Calculated properties

compound & symmetry & theory & result \\
\hline
MgPt6Pd & Fm-3m & SG4 & unit-cell volume (32 atoms) 474.8 Å³ \\
trigonal Sn₂AuCu₃ & P3̄m1 & MS0 & unit-cell volume (6 atoms) 95.56 Å³ \\